Calculated properties

CuAu-ordered InGaP₂ [P4̄m2], -1% uniaxial strain along [001]
functional: r2SCAN
energy relative to the unstrained cell: 0.577 meV/atom
uniaxial stress, positive in tension: -0.777 GPa

Cu₂HgSnS₄ [I4̄2m], Hg on the Cu site (HgCu), in the growth that favours it most
functional: r2SCAN with HSE06 band edges
remark: further charges may be stable
formation energy with Fermi level in mid gap: 0.16 eV

delafossite copper indium oxide [R3̄m]
functional: B3LYP
energy of formation: -1.3 eV per atom

Cu2HfAl [P63/mmc]
functional: r2SCAN
field gradient Vzz (Cu): -0.10 ×10²¹ V/m²
field gradient's asymmetry (Cu): 0.00
quadrupole coupling size (Cu): 0.508 MHz
highest NQR line (Cu): 0.254 MHz
field gradient Vzz (Hf): -8.28 ×10²¹ V/m²
field gradient's asymmetry (Hf): 0.00

ZrTeS₄ [P2/m]
functional: r2SCAN+D3(BJ)
remark: without LO-TO splitting
top optical phonon: 318 cm⁻¹

LaCu₂Zn₂ [I4/mmm], neutral Cu interstitial (Cuᵢ), 25-atom cell, from the pure elements
functional: PBEsol
defect formation energy: 0.8 eV

Sc₃RhIn₂GaGe₂ [Amm2]
functional: r2SCAN
energy of formation: -0.7 eV per atom

TiZn [P4/mmm]
functional: WC
resistivity times mean free path, ρλ (in the basal plane): 5.715 10⁻¹⁶ Ω m²
resistivity times mean free path, ρλ (along c): 12.87 10⁻¹⁶ Ω m²

antimonselite (antimony triselenide), In replacing Sb (InSb), site 4c at 0.36 0.25 0.96, in the growth that favours it most
functional: r2SCAN+rVV10 with HSE06 band edges
remark: further charges may be stable
formation energy with Fermi level at valence band top (charge 0): 0.49 eV
formation energy with Fermi level at valence band top (charge -1): 1.91 eV
formation energy with Fermi level at valence band top (charge -2): 2.82 eV

Ba₂InGaO₅ [Imma], at 300 K
functional: r2SCAN
lattice thermal conductivity: 1.8 W/(m K)
isotopically pure lattice thermal conductivity: 1.8 W/(m K)
lattice thermal conductivity in 100 nm grains: 1.6 W/(m K)
lattice thermal diffusivity: 0.82 mm²/s
isochoric heat capacity: 2.22 MJ/(m³ K)
heat capacity weighted anharmonic linewidth percent of frequency: 5.7

beryllium diphosphide [P2₁/c]
functional: r2SCAN shifted to the HSE06 gap
calculated onset above band gap: 0.31 eV
onset of direct absorption at 10 per μm: 3.56 eV
direct absorption at 589 nm: 1.9 per μm
efficiency of an ideal solar cell 0.5 μm thick by direct absorption: 17.3 %

film of Fm3̄m hafnium nitride (100) on P6₃/mmc molybdenum diselenide (0001)
functional: r2SCAN+rVV10
shortest distance across: 2.88 Å
interface dipole: -2.15 eV

BaLa₂ZnO₅ [I4/mcm], K replacing Ba (KBa)
functional: r2SCAN with HSE06 band edges
emission width at 300 K (electron capture at charge 0): 0.56 eV

C16H11N3 [P-1]
functional: r2SCAN+rVV10
elastic constant (C11): 20.9 GPa
elastic constant (C12): 5.8 GPa
elastic constant (C13): 8.5 GPa
elastic constant (C22): 18.5 GPa
elastic constant (C23): 8.6 GPa
elastic constant (C33): 21.2 GPa

U₂ScB₆C₃ [P6/mmm]
functional: r2SCAN
unscreened plasma energy of free electrons: 2.20 eV
least unscreened plasma energy over polarisations: 1.86 eV
sunlight absorbed by an opaque piece: 48 %
daylight through a 10 nm film: 29 %
mean interband ε2 from 800 to 2500 nm: 33

CdGa₄As₄Se [R3m]
functional: r2SCAN
electron density of states mass: 0.053 m_e
effective density of conduction states at 300 K: 3.1e+17 per cm³
distance to the next conduction band: 0.40 eV
hole mass: 0.48 m_e
hole density of states mass: 1.1 m_e
effective density of valence states at 300 K: 2.7e+19 per cm³